First-principles data

## tetragonal Ag3CuS2 [I41/a], holes
HSE06 with spin–orbit coupling results
Seebeck coefficient (1e+18 cm⁻³ doping, 600 K): 765 μV K⁻¹
Seebeck coefficient (1e+19 cm⁻³ doping, 600 K): 566 μV K⁻¹
Seebeck coefficient (1e+20 cm⁻³ doping, 600 K): 368 μV K⁻¹
Seebeck coefficient (1e+21 cm⁻³ doping, 600 K): 170 μV K⁻¹

## Mg6ZrO8 [Fm-3m], electrons
r2SCAN with spin–orbit coupling results
Seebeck coefficient (1e+18 cm⁻³ doping, 600 K): -469 μV K⁻¹
Seebeck coefficient (1e+19 cm⁻³ doping, 600 K): -276 μV K⁻¹
Seebeck coefficient (1e+20 cm⁻³ doping, 600 K): -124 μV K⁻¹
Seebeck coefficient (1e+21 cm⁻³ doping, 600 K): -118 μV K⁻¹

## orthorhombic strontium borohydride [Pbcn], conduction electrons
HSE06 with spin–orbit coupling results
Seebeck coefficient (1e+18 cm⁻³ doping, 600 K): -668 μV K⁻¹
Seebeck coefficient (1e+19 cm⁻³ doping, 600 K): -471 μV K⁻¹
Seebeck coefficient (1e+20 cm⁻³ doping, 600 K): -278 μV K⁻¹
Seebeck coefficient (1e+21 cm⁻³ doping, 600 K): -113 μV K⁻¹

## BaTe2 [I4/mcm], electrons
r2SCAN with spin–orbit coupling results
remark: The undoped crystal's own electrons and holes change the coefficient by 10 μV/K or more up to 10¹⁸ per cm³ at 600 K and up to 10¹⁹ at 900 K, and the second set's often at heavier doping and lower temperature too. Those values hang on the gap, and on giving electrons and holes the same relaxation time. r2SCAN usually makes a gap too narrow. HSE06 gives these bands a gap of 1.06 eV
Seebeck coefficient (1e+18 cm⁻³ doping, 600 K): -673 μV K⁻¹
Seebeck coefficient (1e+19 cm⁻³ doping, 600 K): -492 μV K⁻¹
Seebeck coefficient (1e+20 cm⁻³ doping, 600 K): -299 μV K⁻¹
Seebeck coefficient (1e+21 cm⁻³ doping, 600 K): -136 μV K⁻¹

## orthorhombic Cd4TeSe3 [Pmm2], conduction electrons
r2SCAN with spin–orbit coupling results
Seebeck coefficient (1e+18 cm⁻³ doping, 600 K): -287 μV K⁻¹
Seebeck coefficient (1e+19 cm⁻³ doping, 600 K): -122 μV K⁻¹

## monoclinic silver metaborate [C2/c], conduction electrons
r2SCAN with spin–orbit coupling results
Seebeck coefficient (1e+18 cm⁻³ doping, 600 K): -564 μV K⁻¹
Seebeck coefficient (1e+19 cm⁻³ doping, 600 K): -366 μV K⁻¹
Seebeck coefficient (1e+20 cm⁻³ doping, 600 K): -181 μV K⁻¹
Seebeck coefficient (1e+21 cm⁻³ doping, 600 K): -56 μV K⁻¹

## Ca2GeS4 [Pnma], electrons
r2SCAN with spin–orbit coupling results
Seebeck coefficient (1e+18 cm⁻³ doping, 600 K): -663 μV K⁻¹
Seebeck coefficient (1e+19 cm⁻³ doping, 600 K): -465 μV K⁻¹
Seebeck coefficient (1e+20 cm⁻³ doping, 600 K): -269 μV K⁻¹
Seebeck coefficient (1e+21 cm⁻³ doping, 600 K): -88 μV K⁻¹

## cubic silicon diarsenide, holes
HSE06 with spin–orbit coupling results
Seebeck coefficient (1e+18 cm⁻³ doping, 600 K): 11 μV K⁻¹
Seebeck coefficient (1e+19 cm⁻³ doping, 600 K): 11 μV K⁻¹
Seebeck coefficient (1e+20 cm⁻³ doping, 600 K): 11 μV K⁻¹
Seebeck coefficient (1e+21 cm⁻³ doping, 600 K): 8 μV K⁻¹

## tetragonal Cu4TiTe4 [I-42m], holes
r2SCAN with spin–orbit coupling results
remark: The undoped crystal's own electrons and holes change the coefficient by 10 μV/K or more up to 10¹⁹ per cm³ at 900 K, and the second set's often at heavier doping and lower temperature too. Those values hang on the gap, and on giving electrons and holes the same relaxation time. r2SCAN usually makes a gap too narrow. HSE06 gives these bands a gap of 1.47 eV
Seebeck coefficient (1e+18 cm⁻³ doping, 600 K): 730 μV K⁻¹
Seebeck coefficient (1e+19 cm⁻³ doping, 600 K): 533 μV K⁻¹
Seebeck coefficient (1e+20 cm⁻³ doping, 600 K): 338 μV K⁻¹
Seebeck coefficient (1e+21 cm⁻³ doping, 600 K): 163 μV K⁻¹

## rhombohedral HgCdO2 [R-3m], holes
r2SCAN with spin–orbit coupling results
remark: The undoped crystal's own electrons and holes change the coefficient by 10 μV/K or more up to 10¹⁹ per cm³ at 900 K, and the second set's often at heavier doping and lower temperature too. Those values hang on the gap, and on giving electrons and holes the same relaxation time. r2SCAN usually makes a gap too narrow. HSE06 gives these bands a gap of 1.96 eV
Seebeck coefficient (1e+18 cm⁻³ doping, 600 K): 804 μV K⁻¹
Seebeck coefficient (1e+19 cm⁻³ doping, 600 K): 607 μV K⁻¹
Seebeck coefficient (1e+20 cm⁻³ doping, 600 K): 409 μV K⁻¹
Seebeck coefficient (1e+21 cm⁻³ doping, 600 K): 213 μV K⁻¹

## BaErCuS3 [Cmcm], electrons
r2SCAN with spin–orbit coupling results
Seebeck coefficient (1e+18 cm⁻³ doping, 600 K): -526 μV K⁻¹
Seebeck coefficient (1e+19 cm⁻³ doping, 600 K): -330 μV K⁻¹
Seebeck coefficient (1e+20 cm⁻³ doping, 600 K): -149 μV K⁻¹

## rhombohedral BaCu4As2 [R-3m], conduction electrons
r2SCAN with spin–orbit coupling results
remark: The undoped crystal's own electrons and holes change the coefficient by 10 μV/K or more up to 10²¹ per cm³ at 300 K, up to 10²¹ at 600 K and up to 10²¹ at 900 K, and the second set's often at heavier doping and lower temperature too. Those values hang on the overlap, and on giving electrons and holes the same relaxation time. r2SCAN can close a real gap
Seebeck coefficient (1e+21 cm⁻³ doping, 600 K): -11 μV K⁻¹

## monoclinic Ca2HfTiO6 [P21/c], conduction electrons
HSE06 with spin–orbit coupling results
Seebeck coefficient (1e+18 cm⁻³ doping, 600 K): -721 μV K⁻¹
Seebeck coefficient (1e+19 cm⁻³ doping, 600 K): -524 μV K⁻¹
Seebeck coefficient (1e+20 cm⁻³ doping, 600 K): -334 μV K⁻¹
Seebeck coefficient (1e+21 cm⁻³ doping, 600 K): -165 μV K⁻¹

## tetragonal SrGaAlSe4 [P4/nbm], conduction electrons
r2SCAN with spin–orbit coupling results
Seebeck coefficient (1e+18 cm⁻³ doping, 600 K): -453 μV K⁻¹
Seebeck coefficient (1e+19 cm⁻³ doping, 600 K): -260 μV K⁻¹
Seebeck coefficient (1e+20 cm⁻³ doping, 600 K): -107 μV K⁻¹

## monoclinic Ca3Al2As4 [C2/c], conduction electrons
HSE06 with spin–orbit coupling results
Seebeck coefficient (1e+18 cm⁻³ doping, 600 K): -625 μV K⁻¹
Seebeck coefficient (1e+19 cm⁻³ doping, 600 K): -427 μV K⁻¹
Seebeck coefficient (1e+20 cm⁻³ doping, 600 K): -239 μV K⁻¹
Seebeck coefficient (1e+21 cm⁻³ doping, 600 K): -107 μV K⁻¹

## monoclinic Ba2Cd2As3 [C2/m], conduction electrons
HSE06 with spin–orbit coupling results
Seebeck coefficient (1e+18 cm⁻³ doping, 600 K): -506 μV K⁻¹
Seebeck coefficient (1e+19 cm⁻³ doping, 600 K): -319 μV K⁻¹
Seebeck coefficient (1e+20 cm⁻³ doping, 600 K): -137 μV K⁻¹
Seebeck coefficient (1e+21 cm⁻³ doping, 600 K): -23 μV K⁻¹